Simulation summary

r2SCAN with HSE06's shift run on amorphous In70Sn18Zn12 oxide (remark: a learned potential made the glass) finished: n(633 nm) = 2.143
r2SCAN with HSE06's shift run on a-GaZnSiSnOx (Ga:Zn:Si:Sn = 44:27:16:13) (remark: a learned potential made the glass) finished: n(633 nm) = 1.856
r2SCAN with HSE06's shift run on a-Si3C2 (mass density 2.569 g cm⁻³) (remark: a learned potential made the glass; this method failed a lab check: refractive index) finished: n(633 nm) = 3.292